Calculated properties

According to DFT (PBEsol), Zn3Hg2S4Se [R3m, no. 160] has a cell volume V (hexagonal axes, 30 atoms) of 665.2 Å³. At the DFT (PBEsol) level, PtNiBr6 [R-3, no. 148] (remark: not the ground state) shows a cell volume V (hexagonal axes) of 566.7 Å³, a number of formula units Z of 3 and a volume per atom of 23.61 Å³. At the DFT (r2SCAN) level, Cu5Al3Pt4Ta2Ti2 [Fmm2, no. 42] shows a cell volume V of 924.7 Å³ and a number of formula units Z of 4. At the PET-OMAD-S (machine-learned potential) level, GaAl2In3P5As [P1, no. 1] shows a cell volume V (12 atoms) of 277.5 Å³ and a volume per atom of 23.13 Å³. At the DFT (r2SCAN) level, CrPdRbF6 [F-43m, no. 216] shows a cell volume V (36 atoms) of 547.9 Å³. At the DFT (r2SCAN) level, HgLiNaTe2 [I-4m2, no. 119] shows a cell volume V (Z = 2) of 293.7 Å³. At the optB88-vdW level, AlOI [Pmmn, no. 59] shows a cell volume V (6 atoms) of 120.0 Å³ and a volume per atom of 20.00 Å³. At the rev-vdW-DF2 level, Hf3SSe2Te3 [P3m1, no. 156] shows a cell volume V of 240.8 Å³ and a number of atoms in the cell of 9. At the r2SCAN+rVV10 level, NbAgCs2S4 [Fddd, no. 70] shows a cell volume V of 2029 Å³ and a number of formula units Z of 8. At the hybrid DFT (HSE06) level, Co6Zn3Si2Ge [Cmmm] shows a cell volume V (24 atoms) of 263.9 Å³ and a volume per atom of 10.99 Å³. At the DFT (r2SCAN) level, ReW7C8 [P-6m2, no. 187] shows a cell volume V (Z = 1) of 165.4 Å³. At the DFT (r2SCAN) level, BiTaTi [P4/nmm, no. 129] shows a cell volume V of 118.1 Å³ and a number of formula units Z of 2. At the r2SCAN+D4 level, layered perovskite TiSr2O4 shows a cell volume V (14 atoms) of 189.1 Å³. According to DFT (r2SCAN), Zr4CO3 [Pm-3m, no. 221] has a cell volume V of 97.84 Å³, a number of formula units Z of 1 and a volume per atom of 12.23 Å³. At the r2SCAN+rVV10 level, PbSbO2I [I4mm, no. 107] shows a cell volume V (10 atoms) of 212.5 Å³. According to BEEF-vdW, Sn2Ge7Si [Cm, no. 8] has a cell volume V of 524.5 Å³ and a number of formula units Z of 2.